DFT results

## YZr3Ir2 in Pmc21
r2SCAN results
field gradient Vzz (Y): 1.14 ×10²¹ V/m²
field gradient's asymmetry (Y): 0.46

## monoclinic Ca2SnGe in P2_1/m, #11
r2SCAN results
electrons per atom (filled shells, Sn 5s): 1.6
band centre from the Fermi level (filled shells, Sn 5s): -7.66 eV
electrons per atom (filled shells, Sn 5p): 3.5
band centre from the Fermi level (filled shells, Sn 5p): -2.47 eV
electrons per atom (filled shells, Ge 4s): 1.6
band centre from the Fermi level (filled shells, Ge 4s): -8.60 eV

## rhombohedral Zn2Ga6Al in R3, #146
r2SCAN results
unscreened plasma energy of free electrons: 7.30 eV
least unscreened plasma energy over polarisations: 6.93 eV
lowest plasmon: 13.63 eV
plasmonic quality −ε1/ε2 at 633 nm: 1.5
sunlight absorbed by an opaque piece: 14 %
daylight through a 10 nm film: 10 %

## orthorhombic CsLiCu2I4 in I222, #23
r2SCAN+rVV10 results
energy above hull: 73 meV/atom
cohesive energy: 2.88 eV/atom
density: 4.30 g/cm³
formation energy with spin-orbit coupling: -0.804 eV/atom

## orthorhombic WMoRuRh in Pmmm, #47
r2SCAN results
volume: 14.6 Å³ per atom

## monoclinic Li3Ce2MnSe6 in C2/m, #12
r2SCAN results
magnetisation: 0.25 T
spin polarisation at Fermi level: 100 %

## orthorhombic InAsSe in Pnma, #62
HSE06 results
calculated band gap: 1.23 eV

## orthorhombic PbSnHgTe3 in Imm2, #44
HSE06 results
calculated band gap: 0.00 eV

## orthorhombic Ba2MnN3 in Cmce, #64
r2SCAN results
calculated band gap: 0.31 eV

## tetragonal In2GeTe4 in I-4, #82, valence-band holes
r2SCAN+SOC results
remark: The undoped crystal's own electrons and holes change the coefficient by 10 μV/K or more up to 10¹⁸ per cm³ at 600 K and up to 10¹⁹ at 900 K, and the second set's often at heavier doping and lower temperature too. Those values, of which some even have their sign reversed, hang on the gap, and on giving electrons and holes the same relaxation time. r2SCAN usually makes a gap too narrow. HSE06 gives these bands a gap of 0.99 eV
Seebeck coefficient at 900 K (doping 1e+18 per cm³): -22 μV/K
Seebeck coefficient at 900 K (doping 1e+19 per cm³): 342 μV/K
Seebeck coefficient at 900 K (doping 1e+20 per cm³): 329 μV/K
Seebeck coefficient at 900 K (doping 1e+21 per cm³): 134 μV/K

## orthorhombic CaRhBi(001) surface in Pnma, #62, thickness t = 15.9 Å
HSE06 results
remark: doubtful: the cells may differ in a second way, such as a distortion that only some of them made, so their differences needn't come from the stated change
work function: 2.69 eV

## orthorhombic FrMnAlF6 in Imma, #74
r2SCAN+U results
field gradient Vzz (Fr): -1.05 ×10²¹ V/m²
field gradient's asymmetry (Fr): 0.66
field gradient Vzz (Mn): -3.04 ×10²¹ V/m²
field gradient's asymmetry (Mn): 0.27
quadrupole coupling size (Mn): 24.2 MHz
highest NQR line (Mn): 7.17 MHz